## rhombohedral ordered Ga0.5Al1.5O3 [R-3]
r²SCAN results
modulus of rigidity: 145 GPa
elastic modulus: 366 GPa
Poisson ratio: 0.26
density: 4.66 g/cc
bulk modulus −V(∂P/∂V): 251 GPa
elastic anisotropy (universal index): 0.19

## BiInS [C2/m]
HSE results
computed smallest direct band-gap energy E_g,dir: 0.82 eV

## tetragonal TiGe2O6 [P4_2/mnm]
r²SCAN results
a-axis lattice thermal conductivity at 300 K (r2SCAN, phonon BTE): 15.94 W/mK
lattice contribution to the thermal conductivity along b at 300 K (Boltzmann transport, r2SCAN meta-GGA): 15.94 W/mK
phonon thermal conductivity along the c axis at 300 K from r2SCAN Boltzmann transport calculations: 20.10 W/mK
phonon mean-free-path at a normalised accumulated thermal conductivity of 0.5 at 300 K (Peierls–Boltzmann equation, r²SCAN): 47.7 nm
direction-averaged phonon thermal conductivity of the isotopically pure crystal at 300 K from the Boltzmann transport equation with r2SCAN: 17.83 W/mK
Γ_4ph/Γ_total of heat-carrying phonons at 300 K (r2SCAN, BTE): 3.9 %

## tetragonal Ta4Nb5Mo [P4/mmm]
r²SCAN results
average Bader volume of Ta: 18.7 Å3
average Bader volume of Nb: 16.8 Å3
average Bader volume of Mo: 18.7 Å3

## trigonal TlInF6 [P-31c]
r²SCAN results
number of electrons in occupied 5p states per In atom: 0.5
centre of gravity of the occupied In 5p states with respect to the top of the valence band: -2.13 eV
number of electrons in occupied 2p states per F atom: 5.6
centre of gravity of the occupied F 2p states with respect to the top of the valence band: -1.18 eV

## hexagonal YRu2Cd3 [P6/mmm], at 15 gigapascals
SG4 results
mean atomic volume: 17.7 Å³ per atom

## TmRu2Si2 [I4/mmm]
r²SCAN results
remark: 4f moments left out
magnetization M: 0.00 μB per atom

## hexagonal PuIr3B2 [P6/mmm]
MS-PBEl results
mean atomic volume: 13.2 Å³ per atom

## tetragonal LaRhAsN [P4/nmm]
r²SCAN results
elastic constant C11: 197 GPa
elastic constant C12: 99.7 GPa
elastic constant C13: 113 GPa
elastic constant C33: 286 GPa
elastic constant C44: 79.2 GPa
elastic constant C66: 80.0 GPa

## Tl2GeCl4 [I4/mmm]
r²SCAN+rVV10 results
hole effective mass in the ab plane: 0.12 m_0
effective mass of holes in the c direction: 3.9 m_0

## monoclinic Ca3Ni2In3 [C2/m]
r²SCAN results
mean atomic volume: 23.7 Å³ per atom

## orthorhombic WO2Cl2 [Pmc2_1], v_Cl defect
HSE results
remark: further charges may be stable
trap level E_t − E_v (1+/0): 2.59 eV
trap depth E_c − E_t (1+/0): 0.61 eV

## tetragonal Ag9ZnIn2 [P4/mmm]
r²SCAN results
ħω_p,a: 8.0 eV
ħω_p,c: 7.0 eV

## CdZnSe2 [P3m1], N on Se's site, site 1b at 1/3 2/3 0.85
r²SCAN+rVV10 with HSE06 band edges results
remark: further charges may be stable
number of unpaired electrons (q = 0): 1
number of unpaired electrons (q = -1): 0.00

## CuO [C2/c], gap: own, wavelength: 589, thickness: 30
r²SCAN+U with independent particles and r²SCAN+U's gap results
polarization-dependent absorption edge shift: 0.02 eV
absorption coefficient at 589 nm: 13.72 per μm
theoretical maximum solar cell efficiency for a film 30 nm thick: 13.7 %
electronic contribution to the relative permittivity at the independent-particle level: 7.52

## trigonal RbSrVBr6 [P-31c]
r²SCAN+U+rVV10 shifted to the HSE06 gap results
static refractive index n(0): 1.76
ε_∞: 3.08
RI at 589 nm: 1.80
Δn (long-wavelength limit): 0.019
Δn at 589 nm: 0.018
Abbe number: 18

## monoclinic Cs4HFBr2 [P2/m]
SevenNet-0 (machine-learned potential) results
bulk modulus: 13 GPa

## triclinic Pd13B2 [P-1]
r²SCAN results
elastic constant C24: 7.4 GPa
elastic constant C25: 4.6 GPa
elastic constant C26: -17.1 GPa
elastic constant C34: -1.1 GPa
elastic constant C35: -4.5 GPa
elastic constant C36: 4.8 GPa

## PdZn3 [I4/mmm]
r²SCAN results
Drude plasma energy ħΩ_p: 7.15 eV
square root of the mean-square Fermi velocity: 11.5 ×10⁵ m/s
ρλ: 11.3 ×10⁻¹⁶ Ω m²
plasma frequency along the direction where it is lowest: 5.47 eV
ω_p,max: 7.86 eV
ρ_0λ along the best axis: 9.59 ×10⁻¹⁶ Ω m²

## cubic Rb2CsRuF6 [Fm-3m]
GGA-PBEsol results
spin polarization near the Fermi level: -99.98 %
largest local magnetic moment (spin contribution): 0.820 μB

## ScMgIn [P63/mmc]
r²SCAN results
ε at σ_max in tension: 28 %
ideal tensile strength in the [001] direction: 11.5 GPa

## monoclinic ordered FeTe1.5Se0.5 [Pm]
r²SCAN results
elastic constant C44: 27.4 GPa
elastic constant C55: 35.8 GPa
elastic constant C66: 25.0 GPa
elastic constant C15: -0.7 GPa
elastic constant C25: -3.0 GPa
elastic constant C35: -5.1 GPa

## cubic IrPS [P2_13], v_S defect, in the growth environment that most promotes this defect
r²SCAN with HSE06 band edges results
E_f(q = +2, E_F = E_VBM): 1.19 eV
E_f(q = +1, E_F = E_VBM): 2.00 eV
E_f(q = 0, E_F = E_VBM): 2.96 eV
E_f(q = -1, E_F = E_VBM): 5.05 eV
E_f(q = -2, E_F = E_VBM): 7.55 eV

## La2ZrTiO4N2 [Pc]
r²SCAN results
modulus of rigidity: 90 GPa
elastic modulus: 230 GPa